a film of YN(100) on AlGaAs2(001) [zincblende (100)] was studied in r²SCAN+rVV10, where its work of separation equals 1.20 J/m², its shortest distance across equals 1.94 Å and its interface dipole equals -1.93 eV. Within r²SCAN+rVV10, C10H18CaO5 (space group #2) is found to have a bulk over shear modulus of 2.40, a longitudinal sound speed of 4.95 km/s, a transverse sound speed of 2.56 km/s, a mean sound speed of 2.87 km/s, a Debye temperature of 419 K and a minimum lattice thermal conductivity of 1.3 W/(m K). Within r²SCAN + SOC, HgZn2Te3 (space group #9) (remark: The undoped crystal's own electrons and holes change the coefficient by 10 μV/K or more up to 10¹⁸ per cm³ at 900 K, and the second set's often at heavier doping and lower temperature too. Those values hang on the gap, and on giving electrons and holes the same relaxation time. r2SCAN usually makes a gap too narrow. HSE06 gives these bands a gap of 1.14 eV) is found to have a undoped Seebeck coefficient (best conducting, 600 K) of -428 μV/K, a undoped Seebeck coefficient (best conducting, 900 K) of -280 μV/K, a undoped Seebeck coefficient (second, 600 K) of -448 μV/K, a undoped Seebeck coefficient (second, 900 K) of -292 μV/K, a undoped Seebeck coefficient (third, 600 K) of -418 μV/K and a undoped Seebeck coefficient (third, 900 K) of -267 μV/K. Within r2SCAN, LaAmO4 (space group #166) is found to have a mean interband ε2 from 800 to 2500 nm of 5.3. Pd5TeSe12 (space group C2/m) was studied in r²SCAN+rVV10, where its plasma frequency equals 1.08 eV, its rms Fermi velocity equals 2.53 ×10⁵ m/s, its resistivity times mean free path equals 115 ×10⁻¹⁶ Ω m², its lowest plasma frequency equals 1.02 eV, its highest plasma frequency equals 1.16 eV and its resistivity times mean free path along best axis equals 101 ×10⁻¹⁶ Ω m². Within r²SCANh, AcPSe3 (space group #11) is found to have a net moment of 0.00 μB per atom. In the lab, Cu(IO3)2 (phase not stated) shows a formation enthalpy of -388 kJ/mol (298.15 K). cupric iodate (Cu(IO3)2) (space group #4) was studied in r2SCAN, where its energy of formation equals -0.39 eV per atom. MoRh4Ir (space group #65) was studied in r2SCAN, where its interband ε2 (0.5 eV) equals 154, its interband ε2 (0.75 eV) equals 121, its interband ε2 (1 eV) equals 101, its interband ε2 (1.25 eV) equals 86, its interband ε2 (1.5 eV) equals 70 and its interband ε2 (2 eV) equals 47. Within N12, MgZnSSe (space group P-4m2) is found to have a lowest optical phonon at the zone centre (negative if imaginary) of 43.99 cm⁻¹, a mean electronic relative permittivity of 5.119, a long-wavelength refractive index (mean over directions) of 2.263 and a birefringence (extraordinary less ordinary index) of -0.035. Within r²SCAN+U, MgZnMn2O6 (space group #146) (at 300 K) is found to have a cubic forces at classical thermal displacements percent of harmonic of 14, a four phonon percent of heat carrying phonons scattering of 7 and a tunnelling percent of conductivity of 2. Within r2SCAN, the hexagonal MnPtGa (11-24) surface (space group #194) is found to have a work function of 4.39 eV. CsH2SI (space group Pmma) was studied in PBEsol, where its mean electronic relative permittivity equals 2.921 and its long-wavelength refractive index (mean over directions) equals 1.709.